DFT results

- Cu₂AgAlS₄ (space group I4̄2m, #121): PET-OMAD-S (machine-learned potential) min. optical phonon freq. at Γ (imag. as negative) 65.52 1/cm, mean linear thermal expansivity at 300 K 2.068 10⁻⁶/K, Grüneisen γ(300 K) 0.256, heat capacity Cp at 300 K 179.36 J/(mol K), entropy at 298.15 K 245.68 J/(mol K)
- M'-type LuTaO₄: PET-OMAD-S (machine-learned potential) (remark: doubtful: this method may have relaxed the cell to another structure than the given one) min. optical phonon freq. at Γ (imag. as negative) 66.74 1/cm, mean linear thermal expansivity at 300 K 6.747 10⁻⁶/K, Grüneisen γ(300 K) 0.872, heat capacity Cp at 300 K 119.34 J/(mol K), entropy at 298.15 K 136.38 J/(mol K)
- GaPO₄ (space group I4̄, #82): PET-OMAD-S (machine-learned potential) min. optical phonon freq. at Γ (imag. as negative) 140.5 1/cm, mean linear thermal expansivity at 300 K 5.488 10⁻⁶/K, Grüneisen γ(300 K) 0.212, heat capacity Cp at 300 K 98.10 J/(mol K), entropy at 298.15 K 105.90 J/(mol K) [expt.: GaPO4 (alpha-quartz type, P3121): heat capacity 92.4 J/(mol K) (single crystal, 298 K); GaPO4 (high-cristobalite, F-43m): linear thermal expansion coefficient 7.17 10⁻⁶/K (powder, above the low-high cristobalite transition, high-temperature XRD); GaPO4 (trigonal, P3121): standard entropy 104 J/(mol K)]
- Sc₂YN₃ (space group Immm, #71): r²SCAN min. optical phonon freq. at Γ (imag. as negative) 161.7 1/cm, mean linear thermal expansivity at 300 K 8.504 10⁻⁶/K, Grüneisen γ(300 K) 1.904, heat capacity Cp at 300 K 119.64 J/(mol K), entropy at 298.15 K 106.56 J/(mol K)
- Ag₂CO₃ (space group P2₁/m, #11), at 4 GPa: PET-OMAD-S (machine-learned potential) min. optical phonon freq. at Γ (imag. as negative) 25.64 1/cm, mean linear thermal expansivity at 300 K 18.66 10⁻⁶/K, Grüneisen γ(300 K) 1.832, heat capacity Cp at 300 K 109.14 J/(mol K), entropy at 298.15 K 148.86 J/(mol K) [expt.: Ag2CO3 (P21/m) at ambient pressure: heat capacity 26.8 cal/(mol K) (298 K), standard entropy 167.5 J/(mol K) (298 K)]
- CaO (space group P6₃/mmc, #194): LDA min. optical phonon freq. at Γ (imag. as negative) 203.1 1/cm, mean linear thermal expansivity at 300 K 8.270 10⁻⁶/K, α⊥c(300 K) 6.934 10⁻⁶/K, linear thermal expansion coefficient parallel to the c axis at 300 K 10.94 10⁻⁶/K, Grüneisen γ(300 K) 1.162, heat capacity Cp at 300 K 41.42 J/(mol K) [expt.: CaO (Fm-3m): linear thermal expansion coefficient 13 10⁻⁶/K (ceramic, 293 to 1273 K), linear thermal expansion coefficient 13.6 10⁻⁶/K (293 to 1473 K), Grüneisen parameter 1.35 (300 K), heat capacity 42 J/(mol K) (single crystal, 298 K)]
- CaInN (space group P4/nmm): r²SCAN min. optical phonon freq. at Γ (imag. as negative) 103.6 1/cm, mean linear thermal expansivity at 300 K 13.34 10⁻⁶/K, α⊥c(300 K) 16.69 10⁻⁶/K, linear thermal expansion coefficient parallel to the c axis at 300 K 6.626 10⁻⁶/K, Grüneisen γ(300 K) 1.522, heat capacity Cp at 300 K 67.29 J/(mol K)
- YInN2 (space group I41/amd): r²SCAN min. optical phonon freq. at Γ (imag. as negative) 120.2 1/cm, mean linear thermal expansivity at 300 K 9.564 10⁻⁶/K, α⊥c(300 K) 11.12 10⁻⁶/K, linear thermal expansion coefficient parallel to the c axis at 300 K 6.449 10⁻⁶/K, Grüneisen γ(300 K) 1.937, heat capacity Cp at 300 K 84.64 J/(mol K)
- HgSiN₂ (space group I4̄2d, #122): r²SCAN min. optical phonon freq. at Γ (imag. as negative) 80.05 1/cm, mean linear thermal expansivity at 300 K 5.207 10⁻⁶/K, Grüneisen γ(300 K) 1.274, heat capacity Cp at 300 K 68.48 J/(mol K), entropy at 298.15 K 79.48 J/(mol K)
- Sc₆Sn₂N (space group Fm3̄m, #225): PET-OMAD-S (machine-learned potential) min. optical phonon freq. at Γ (imag. as negative) 109.6 1/cm, mean linear thermal expansivity at 300 K 11.01 10⁻⁶/K, Grüneisen γ(300 K) 1.381, heat capacity Cp at 300 K 207.63 J/(mol K), entropy at 298.15 K 263.34 J/(mol K)
- MgScNO (space group P4/mmm, #123): GGA-PBEsol min. optical phonon freq. at Γ (imag. as negative) 248.6 1/cm, mean linear thermal expansivity at 300 K 9.334 10⁻⁶/K, α⊥c(300 K) 10.07 10⁻⁶/K, linear thermal expansion coefficient parallel to the c axis at 300 K 7.867 10⁻⁶/K, Grüneisen γ(300 K) 1.720, heat capacity Cp at 300 K 77.36 J/(mol K)
- HgAg2SiS4 (space group I-42m): GGA-PBEsol min. optical phonon freq. at Γ (imag. as negative) 24.97 1/cm, mean linear thermal expansivity at 300 K 3.938 10⁻⁶/K, Grüneisen γ(300 K) 0.469, heat capacity Cp at 300 K 179.92 J/(mol K), entropy at 298.15 K 292.64 J/(mol K)
- In₄PAsSb₂ (space group P4̄2m, #111): GGA-PBEsol min. optical phonon freq. at Γ (imag. as negative) 41.43 1/cm, mean linear thermal expansivity at 300 K 4.119 10⁻⁶/K, Grüneisen γ(300 K) 0.481, heat capacity Cp at 300 K 190.56 J/(mol K), entropy at 298.15 K 325.68 J/(mol K)
- IrSbAs (space group P2₁/c, #14): PET-OMAD-S (machine-learned potential) min. optical phonon freq. at Γ (imag. as negative) 79.50 1/cm, mean linear thermal expansivity at 300 K 6.662 10⁻⁶/K, Grüneisen γ(300 K) 1.393, heat capacity Cp at 300 K 70.98 J/(mol K), entropy at 298.15 K 96.60 J/(mol K)
- Hf₂O (space group P3̄m1, #164): PET-OMAD-S (machine-learned potential) min. optical phonon freq. at Γ (imag. as negative) 86.81 1/cm, mean linear thermal expansivity at 300 K 8.898 10⁻⁶/K, α⊥c(300 K) 3.328 10⁻⁶/K, linear thermal expansion coefficient parallel to the c axis at 300 K 20.04 10⁻⁶/K, Grüneisen γ(300 K) 1.758, heat capacity Cp at 300 K 69.06 J/(mol K)
- MgCd₂S₂Se (space group I4̄m2, #119): r²SCAN min. optical phonon freq. at Γ (imag. as negative) 45.55 1/cm, mean linear thermal expansivity at 300 K 4.694 10⁻⁶/K, Grüneisen γ(300 K) 0.539, heat capacity Cp at 300 K 138.66 J/(mol K), entropy at 298.15 K 208.02 J/(mol K)
- infinite-layer SrCuO₂ (space group P4/mmm, #123): GGA-PBEsol min. optical phonon freq. at Γ (imag. as negative) 147.1 1/cm, mean linear thermal expansivity at 300 K 13.22 10⁻⁶/K, Grüneisen γ(300 K) 1.663, heat capacity Cp at 300 K 89.04 J/(mol K), entropy at 298.15 K 98.32 J/(mol K)
- Ba₂ScTaO₆ (space group P4/mmm, #123): GGA-PBEsol min. optical phonon freq. at Γ (imag. as negative) 78.50 1/cm, ⟨ε∞⟩ 5.071, mean linear thermal expansivity at 300 K 8.321 10⁻⁶/K, Grüneisen γ(300 K) 1.614, heat capacity Cp at 300 K 207.6 J/(mol K), entropy at 298.15 K 243.2 J/(mol K)
- MgLu₃N (space group Pm3̄m, #221): r²SCAN min. optical phonon freq. at Γ (imag. as negative) 92.14 1/cm, mean linear thermal expansivity at 300 K 7.997 10⁻⁶/K, Grüneisen γ(300 K) 1.147, heat capacity Cp at 300 K 117.80 J/(mol K), entropy at 298.15 K 174.75 J/(mol K)
- HfZr₂TiN₄ (space group Pmmm, #47): GGA-PBEsol min. optical phonon freq. at Γ (imag. as negative) 119.2 1/cm, mean linear thermal expansivity at 300 K 6.437 10⁻⁶/K, Grüneisen γ(300 K) 1.802, heat capacity Cp at 300 K 158.96 J/(mol K), entropy at 298.15 K 153.68 J/(mol K)
- W₂MoSi₆ (space group C222, #21): PET-OMAD-S (machine-learned potential) min. optical phonon freq. at Γ (imag. as negative) 145.3 1/cm, mean linear thermal expansivity at 300 K 7.634 10⁻⁶/K, Grüneisen γ(300 K) 1.802, heat capacity Cp at 300 K 195.30 J/(mol K), entropy at 298.15 K 199.08 J/(mol K)
- InAl₂P₂Sb (space group Imm2, #44): GGA-PBEsol min. optical phonon freq. at Γ (imag. as negative) 55.16 1/cm, mean linear thermal expansivity at 300 K 3.704 10⁻⁶/K, Grüneisen γ(300 K) 0.502, heat capacity Cp at 300 K 132.78 J/(mol K), entropy at 298.15 K 174.90 J/(mol K)
- Pt₂CdGa (space group P4/mmm, #123): PET-OMAD-S (machine-learned potential) min. optical phonon freq. at Γ (imag. as negative) 60.88 1/cm, mean linear thermal expansivity at 300 K 13.24 10⁻⁶/K, Grüneisen γ(300 K) 2.502, heat capacity Cp at 300 K 99.52 J/(mol K), entropy at 298.15 K 165.92 J/(mol K)
- RuRhAl₂ (space group P4/mmm, #123): r²SCAN min. optical phonon freq. at Γ (imag. as negative) 159.3 1/cm, mean linear thermal expansivity at 300 K 7.560 10⁻⁶/K, α⊥c(300 K) 7.294 10⁻⁶/K, linear thermal expansion coefficient parallel to the c axis at 300 K 8.093 10⁻⁶/K, Grüneisen γ(300 K) 1.787, heat capacity Cp at 300 K 90.04 J/(mol K)